Calculated properties

Q: What does r²SCAN+rVV10 give for monoclinic P4S5 [P2_1]?
A: The conventional cell volume is 428.4 Å³ and the number of formula units Z is 2.

Q: What does r2SCAN give for tetragonal Ta3Cu [P4/mmm]?
A: The volume of the unit cell (Z = 1) is 65.91 Å³.

Q: What does GFN1-xTB (tight binding) give for trigonal WMoSe3S [P3m1]?
A: The cell volume (6 atoms) is 112.4 Å³.

Q: What does r2SCAN give for triclinic LiSiSe2 [P-1]?
A: The volume of the conventional unit cell (Z = 6) is 545.0 Å³.

Q: What does PBEsol give for monoclinic NaO2Cl [C2/c]?
A: The cell volume is 240.7 Å³ and the number of atoms in the cell is 16.

Task: estimate the r²SCAN+rVV10 result for monoclinic NaCrCl2 [P2/c].
Answer: unit cell volume (Z = 2) 198.9 Å³

Q: What does PBE give for orthorhombic CsLuCuO3 [Imm2]?
A: The unit cell volume is 195.8 Å³ and the number of formula units Z is 2.

Q: What does HSE06 give for cubic AlTe [Fm-3m]?
A: The conventional cell volume is 196.0 Å³ and the number of atoms in the cell is 8.

Q: What does HSE06 give for monoclinic SrCa2In2N4 [P2_1/m]?
A: The unit cell volume (18 atoms) is 304.9 Å³.

Task: estimate the r2SCAN result for orthorhombic K3LuSi3O9 [Pmn2_1].
Answer: unit cell volume 1016 Å³, number of formula units Z 4 and volume per atom 15.87 Å³

Task: estimate the PBEsol result for cotunnite-type SrCl2.
Answer: unit cell volume (12 atoms) 298.8 Å³

Q: What does MACE-MPA-0 (machine-learned potential) give for tetragonal CdB2O4 [I4/m]?
A: The unit-cell volume is 154.0 Å³ and the number of atoms in the cell is 14.

Task: estimate the r2SCAN result for tetragonal Cu3(NH3)4Br4 [I4/m].
Answer: volume of the unit cell 588.3 Å³, number of formula units Z 2 and volume per atom 12.79 Å³

Q: What does r²SCAN+rVV10 give for Cu2ZnSiTe2Se2 [P1]?
A: The cell volume V (8 atoms) is 187.3 Å³.

Q: What does PBEsol give for tetragonal Re2AuGa [P4/mmm]?
A: The conventional cell volume (Z = 1) is 59.54 Å³ and the volume per atom is 14.88 Å³.

Q: What does r2SCAN give for rhombohedral Ra3CoO4 [R-3c]?
A: The unit cell volume (hexagonal axes) is 974.4 Å³ and the number of formula units Z is 6.

Task: estimate the PBEsol result for tetragonal Sr2SnGeP4 [I-4].
Answer: volume of the conventional unit cell (16 atoms) 402.3 Å³

Q: What does r2SCAN give for tetragonal Zr2Ti2PbAs [I4mm]?
A: The volume of the conventional unit cell (12 atoms) is 235.5 Å³.

Task: estimate the PBEsol result for monoclinic Pd5Se [C2/m].
Answer: volume of the unit cell (12 atoms) 179.2 Å³ and volume per atom 14.93 Å³

Q: What does HSE06 give for rhombohedral InAgSeTe [R-3m]?
A: The volume of the unit cell (hexagonal axes, 24 atoms) is 664.0 Å³.

Q: What does r2SCAN give for tetragonal Sr2MgTeO6 [I4/m]?
A: The unit cell volume is 248.8 Å³, the number of atoms in the cell is 20 and the volume per atom is 12.44 Å³.

Q: What does r2SCAN give for trigonal Cs3Ba6Ge2Cl7 [P-31m]?
A: The unit cell volume is 700.7 Å³ and the number of atoms in the cell is 18.

Q: What does HSE06+D3 give for triclinic (OF2)(SF6) [P1]?
A: The unit-cell volume is 151.4 Å³, the number of atoms in the cell is 10 and the volume per atom is 15.14 Å³.

Q: What does MACE-MPA-0 (machine-learned potential) give for orthorhombic NaLi2Se9 [Imm2]?
A: The unit cell volume (24 atoms) is 620.5 Å³.